Simulation summary

At the PET-MAD-S 1.6 (machine-learned potential) level, Zr2CoSi2 [C2/m] (uniaxial [010] strain of +0.8%) shows a frequency of the lowest Γ-point optical mode (negative values denote imaginary frequencies) of 119.3 cm⁻¹.

At the r2SCAN+D3(BJ) level, Tl2Ga2Se3Te [R3m] (+2.4% (0001) biaxial strain) shows a frequency of the lowest Γ-point optical mode (negative values denote imaginary frequencies) of 17.47 cm⁻¹.

At the DFT-r2SCAN level, Ag2Ga2S3Te [C2] (-0.75% (010) biaxial strain) shows a frequency of the lowest Γ-point optical mode (negative values denote imaginary frequencies) of 24.32 cm⁻¹.

According to DFT-PBEsol, Sc2TiZnN [P4/mmm] has a frequency of the lowest Γ-point optical mode (negative values denote imaginary frequencies) of 131.5 cm⁻¹.